DFT results

r²SCAN predicts that ordered TiRhCuIn0.5Al0.5 (space group P-4m2) has an electric field gradient Vzz at In of 1.01 ×10²¹ V/m², a ηQ(In) of 0.00, an In quadrupolar coupling constant CQ (absolute value) of 18.9 MHz, a max. NQR freq. (In) of 3.16 MHz, an electric field gradient Vzz at Al of 0.43 ×10²¹ V/m² and a ηQ(Al) of 0.00.
r²SCAN+U predicts that GaTaVO6 (space group P42nm) has an electric field gradient Vzz at Ga of 2.05 ×10²¹ V/m², a ηQ(Ga) of 0.65, a Ga quadrupolar coupling constant CQ (absolute value) of 8.47 MHz, a max. NQR freq. (Ga) of 4.52 MHz, an electric field gradient Vzz at Ta of 16.7 ×10²¹ V/m² and a ηQ(Ta) of 0.07.
r²SCAN gives YNb2B6 (space group P6/mmm) an electric field gradient Vzz at Y of 1.36 ×10²¹ V/m², a ηQ(Y) of 0.00, an electric field gradient Vzz at Nb of 5.86 ×10²¹ V/m², a ηQ(Nb) of 0.00, a Nb quadrupolar coupling constant CQ (absolute value) of 45.3 MHz and a max. NQR freq. (Nb) of 7.55 MHz.
r²SCAN gives HfSc5As6 (space group C2/m) an electric field gradient Vzz at Hf of 0.22 ×10²¹ V/m², a ηQ(Hf) of 0.05, a Hf quadrupolar coupling constant CQ (absolute value) of 18.2 MHz and a max. NQR freq. (Hf) of 3.90 MHz.
r²SCAN+rVV10 gives Pd3P2Se6S2 (space group P-3m1) an electric field gradient Vzz at P of -4.80 ×10²¹ V/m², a ηQ(P) of 0.00, an electric field gradient Vzz at Se of 25.0 ×10²¹ V/m², a ηQ(Se) of 0.20, an electric field gradient Vzz at S of 14.8 ×10²¹ V/m² and a ηQ(S) of 0.00.
r²SCAN gives BeCdSe2 (space group Pmn21) an electric field gradient Vzz at Cd of -3.12 ×10²¹ V/m², a ηQ(Cd) of 0.15, an electric field gradient Vzz at Be of -0.099 ×10²¹ V/m², a ηQ(Be) of 0.32, a Be quadrupolar coupling constant CQ (absolute value) of 0.126 MHz and a max. NQR freq. (Be) of 0.064 MHz.
r²SCAN predicts that Cr2N (space group I41/amd) has an electric field gradient Vzz at Cr of -5.44 ×10²¹ V/m², a ηQ(Cr) of 0.04, a Cr quadrupolar coupling constant CQ (absolute value) of 19.7 MHz, a max. NQR freq. (Cr) of 9.87 MHz, an electric field gradient Vzz at N of 1.02 ×10²¹ V/m² and a ηQ(N) of 0.00.
r²SCAN+rVV10 gives Tl3BSeS2 (space group P21/m) an electric field gradient Vzz at S of 5.77 ×10²¹ V/m², a ηQ(S) of 0.66, a S quadrupolar coupling constant CQ (absolute value) of 9.69 MHz and a max. NQR freq. (S) of 5.19 MHz.
r²SCAN gives Mg5Pd2Ga5 (space group C2/m) an electric field gradient Vzz at Pd of 3.11 ×10²¹ V/m², a ηQ(Pd) of 0.17, a Pd quadrupolar coupling constant CQ (absolute value) of 49.6 MHz and a max. NQR freq. (Pd) of 14.8 MHz.
r²SCAN gives Co12PrB6 (space group R-3m) an electric field gradient Vzz at B of 0.68 ×10²¹ V/m², a ηQ(B) of 0.61, a B quadrupolar coupling constant CQ (absolute value) of 0.670 MHz and a max. NQR freq. (B) of 0.356 MHz.
r²SCAN gives In5MoZr6 (space group P2/m) an electric field gradient Vzz at Mo of -1.93 ×10²¹ V/m², a ηQ(Mo) of 0.03, a Mo quadrupolar coupling constant CQ (absolute value) of 1.03 MHz and a max. NQR freq. (Mo) of 0.308 MHz.
r²SCAN gives AgCuNi2Sc4 (space group R-3m) an electric field gradient Vzz at Ni of -0.07 ×10²¹ V/m², a ηQ(Ni) of 0.00, a Ni quadrupolar coupling constant CQ (absolute value) of 0.292 MHz, a max. NQR freq. (Ni) of 0.146 MHz, an electric field gradient Vzz at Cu of 0.71 ×10²¹ V/m² and a ηQ(Cu) of 0.00.
r²SCAN predicts that U3YP4 (space group Cmmm) has an electric field gradient Vzz at Y of 1.12 ×10²¹ V/m² and a ηQ(Y) of 0.67.
r²SCAN gives CuBaF6 (space group R-3m) an electric field gradient Vzz at Ba of 10.2 ×10²¹ V/m², a ηQ(Ba) of 0.00, a Ba quadrupolar coupling constant CQ (absolute value) of 58.0 MHz, a max. NQR freq. (Ba) of 29.0 MHz, an electric field gradient Vzz at Cu of 0.25 ×10²¹ V/m² and a ηQ(Cu) of 0.00.
r²SCAN gives Gd2Pb2O7 pyrochlore an electric field gradient Vzz at Pb of 26.6 ×10²¹ V/m², a ηQ(Pb) of 0.00, an electric field gradient Vzz at Gd of -13.8 ×10²¹ V/m², a ηQ(Gd) of 0.00, a Gd quadrupolar coupling constant CQ (absolute value) of 424 MHz and a max. NQR freq. (Gd) of 212 MHz.
r²SCAN+U gives ZrFe2Ba3O9 (space group P-3m1) an electric field gradient Vzz at Fe of 0.29 ×10²¹ V/m², a ηQ(Fe) of 0.00, an electric field gradient Vzz at Zr of -0.92 ×10²¹ V/m², a ηQ(Zr) of 0.00, a Zr quadrupolar coupling constant CQ (absolute value) of 3.93 MHz and a max. NQR freq. (Zr) of 1.18 MHz.